First-principles data

Task: estimate the DFT-r2SCAN result for amorphous titanium-copper-boron alloy (50 at.% Ti, 29 at.% Cu and 21 at.% B) (remark: a learned potential made the glass).
Answer: Kubo-Greenwood dc resistivity at T = 300 K 197 μΩ·cm

Q: What does DFT-r2SCAN give for amorphous Zr65Au13Ni12Si10 (remark: a learned potential made the glass)?
A: The Kubo-Greenwood dc resistivity at T = 300 K is 182 μΩ·cm.

Q: What does DFT-r2SCAN give for amorphous magnesium-copper-phosphorus alloy (56 at.% Mg, 23 at.% Cu and 21 at.% P) (remark: a learned potential made the glass; the alloy has partly unmixed)?
A: The Kubo-Greenwood dc resistivity at T = 300 K is 372 μΩ·cm.

Task: estimate the DFT-r2SCAN result for amorphous tungsten-silicon alloy (76 at.% W and 24 at.% Si) (remark: a learned potential made the glass).
Answer: Kubo-Greenwood dc resistivity at T = 300 K 164 μΩ·cm

Task: estimate the DFT-r2SCAN result for a-Mo7N3 (remark: a learned potential made the glass; some cells are partly ordered).
Answer: Kubo-Greenwood dc resistivity at T = 300 K 174 μΩ·cm